## tetragonal Rh6CrTi (P4/mmm, no. 123)
DFT (r2SCAN) results
largest local spin moment inside an integration sphere: 2.72 μ_B

## orthorhombic PaLaLiN3 (Cmcm, no. 63)
hybrid DFT (HSE06) results
theoretical energy band gap: 2.1 eV

## monoclinic AuRhSb6 (C2/m, no. 12)
r2SCAN+rVV10 results
Sb 5p electron count per atom (filled states): 3.2
centroid of the occupied Sb 5p PDOS (EF = 0): -3.66 eV

## titanium(IV) oxide(B), under uniaxial strain of +1% in the [010] direction
DFT (r2SCAN) results
maximum first-shell O–neighbour separation r_max: 2.126 Å
mean strain normal to the load axis: -0.293 %

## Mg2Cu5Ga4 (Fmmm)
DFT (r2SCAN) results
magnesium electric field gradient (Vzz): 1.70 ×10²¹ V/m²
(Vxx − Vyy)/Vzz at the Mg site: 0.23
modulus of the magnesium nuclear quadrupole coupling e²Qq/h: 8.19 MHz
highest Mg NQR frequency: 2.43 MHz
gallium electric field gradient (Vzz): -8.44 ×10²¹ V/m²
(Vxx − Vyy)/Vzz at the Ga site: 0.31

## C4H4Mn3O10P2 (P-1)
r2SCAN+U+rVV10 results
Weiss temperature: -17 K

## PuOsB4 (Pbam)
DFT (r2SCAN) results
Pu 6d electron count per atom (filled states): 2.4
centroid of the occupied Pu 6d PDOS (EF = 0): -4.94 eV
Pu 5f electron count per atom (filled states): 5.3
centroid of the occupied Pu 5f PDOS (EF = 0): -1.09 eV
Os 5d electron count per atom (filled states): 6.6
centroid of the occupied Os 5d PDOS (EF = 0): -3.71 eV

## hexagonal Co5W (P-62m, no. 189)
DFT (r2SCAN) results
unscreened Drude plasma frequency ħω_p: 3.99 eV
minimum unscreened ħω_p over polarizations: 3.80 eV
lowest bulk plasmon energy: 15.51 eV
absorptance averaged over the solar spectrum in the opaque limit: 37 %
luminous transmittance of a 10 nm thick film: 13 %
hyperbolic window width: 0.00 eV

## orthorhombic Zn2Ca3Ba2 (Cmmm, no. 65)
DFT (r2SCAN) results
absorption cross section per unit volume of a small sphere in water from 400 to 700 nm: 44 μm²/μm³
absorption cross section per unit volume of a small sphere in water from 700 to 1350 nm: 6.2 μm²/μm³

## tetragonal WNb3Ta4 (P4/mmm, no. 123), under uniaxial strain of -0.8% in the [100] direction
DFT (r2SCAN) results
cell length c: 13.22 Å
density: 13.91 g cm⁻³
average nearest-neighbour interatomic distance: 2.830 Å
shortest bond length from W to its first coordination sphere: 2.802 Å
maximum first-shell W–neighbour separation r_max: 2.802 Å
mean strain normal to the load axis: 0.315 %

## monoclinic CuPSe4 (C2/c, no. 15)
r2SCAN + SOC results
remark: The undoped crystal's own electrons and holes change the coefficient by 10 μV/K or more up to 10¹⁸ per cm³ at 600 K and up to 10²⁰ at 900 K, and the second set's often at heavier doping and lower temperature too. Those values, of which some even have their sign reversed, hang on the gap, and on giving electrons and holes the same relaxation time. r2SCAN usually makes a gap too narrow. HSE06 gives these bands a gap of 1.24 eV
σ/τ (undoped, 600 K): 0.014 ×10¹⁸ per Ω m s
σ/τ (undoped, 900 K): 0.23 ×10¹⁸ per Ω m s

## TlPdF3 (Pm-3m)
DFT (r2SCAN) results
Tl RMS displacement per axis at 0 K: 0.048 Å
Pd RMS displacement per axis at 0 K: 0.035 Å
F RMS displacement per axis at 0 K: 0.079 Å